Calculations on monoclinic ordered Mg₃In₀.₅Ga₁.₅ in P2₁/m with DFT-r2SCAN yield a ΔE_hull of 47 meV per atom, a cohesive energy per atom of 2.23 eV/atom, a density of states at the Fermi level of 0.36 per eV per atom, a band value of the electronic specific heat coefficient of 4.20 mJ/(mol K²) and a density of 3.89 g/cm3.